Calculated properties

Ga2Ni3Sc (P6_3/mmc), -3% uniaxial strain along [0001], other dimensions held by DFT-HSE06 => D(E) averaged from about 0.4 eV below to about 0.4 eV above E_F 0.326 states/eV per atom, energy relative to the unstrained structure 8.004 meV per atom, σ (uniaxial, tension positive) -6.858 GPa
NbCs2ClI5 (I4mm), neutral Cl vacancy defect (VCl), 36-atom cell by DFT-HSE06 => D(E) averaged from about 0.4 eV below to about 0.4 eV above E_F 0.332 states/eV per atom
NiCu3Ru2W2 (Fmmm) by r2SCAN+rVV10 => D(E) averaged from about 0.4 eV below to about 0.4 eV above E_F 0.705 states/eV per atom
Ge3Bi2Te6 (R3m), at 2 GPa by r2SCAN+rVV10 => D(E) averaged from about 0.4 eV below to about 0.4 eV above E_F 0.260 states/eV per atom
MoNbB4 (P6/mmm), 1 + 1 superlattice by HSEsol => D(E) averaged from about 0.4 eV below to about 0.4 eV above E_F 0.321 states/eV per atom
CaLa3Pt2Si2 (P1) by DFT-r2SCAN => D(E) averaged from about 0.4 eV below to about 0.4 eV above E_F 0.694 states/eV per atom, ΔE relative to the Pm configuration 3.414 meV per atom
SnNi2SeS2 (C2/m) by DFT-r2SCAN => D(E) averaged from about 0.4 eV below to about 0.4 eV above E_F 0.505 states/eV per atom, Hill shear modulus 26.52 GPa, E_VRH 68.32 GPa, maximum zone-centre phonon frequency ω_max of the modelled cell 349.3 cm-1, alloy formation enthalpy from the P-3m1 parent compounds SnNi2Se3 and SnNi2S3 25.22 meV per atom, VRH Poisson's ratio 0.288
NiCaCN (P4/nmm), O at the N position (ON), 1 in 8 by DFT-PBEsol => D(E) averaged from about 0.4 eV below to about 0.4 eV above E_F 0.314 states/eV per atom